DFT results

* AlLi4CsAs2S (space group Cmce, No. 64): hybrid DFT (HSE06) calculated lowest direct bandgap 2.08 eV, calculated Eg^SOC 1.99 eV
* TaCuO3F (space group P-1, No. 2): hybrid DFT (HSE06) calculated lowest direct bandgap 4.32 eV, calculated Eg^SOC 4.19 eV
* CuCrO4 (cupric chromate) (space group Imma, No. 74): hybrid DFT (HSE06) calculated lowest direct bandgap 3.16 eV
* LaNaRb2Br6 (space group P21/c, No. 14): hybrid DFT (HSE06) calculated lowest direct bandgap 5.84 eV, calculated Eg^SOC 5.66 eV, calculated minimum direct band gap with spin-orbit coupling 5.66 eV